DFT results

r2SCAN meta-GGA predicts that monoclinic lithium orthoborate (P2_1/c, No. 14) has an elastic stiffness C11 of 105 GPa, an elastic stiffness C12 of 53.1 GPa, an elastic stiffness C13 of 41.8 GPa, an elastic stiffness C22 of 160 GPa, an elastic stiffness C23 of 51.7 GPa and an elastic stiffness C33 of 194 GPa.
r2SCAN+rVV10 predicts that trigonal YAgTe2 (P3m1, No. 156) has an elastic stiffness C11 of 75.8 GPa, an elastic stiffness C12 of 38.6 GPa, an elastic stiffness C13 of 37.2 GPa, an elastic stiffness C33 of 68.2 GPa, an elastic stiffness C44 of 7.6 GPa and an elastic stiffness C14 of 1.0 GPa.
r2SCAN+U predicts that monoclinic ScV(PO4)2 (C2/m, No. 12) has an elastic stiffness C11 of 156 GPa, an elastic stiffness C12 of 80.6 GPa, an elastic stiffness C13 of 50.4 GPa, an elastic stiffness C22 of 300 GPa, an elastic stiffness C23 of 94.0 GPa and an elastic stiffness C33 of 159 GPa.
r2SCAN meta-GGA gives monoclinic Pt4AlSi3 (Pm, No. 6) an elastic stiffness C46 of 5.3 GPa.